DFT results

We ran r2SCAN+rVV10 on Ba2AlBiSb (space group Pmmn) and found that its spin polarization P at the Fermi energy is 5 %.

We ran r2SCAN+U on BaSrNiO4 (space group I4mm) and found that its spin polarization P at the Fermi energy is 100 %.

When K2YbNb6Cl18 (space group R-3) is calculated with r2SCAN, the spin polarization P at the Fermi energy is -87 %.

When La4O (space group Pm-3m) is calculated with r2SCAN+rVV10, the spin polarization P at the Fermi energy is 7 %.

When Na2Ni2USe4 (space group P-1) is calculated with r2SCAN, the spin polarization P at the Fermi energy is -99 %.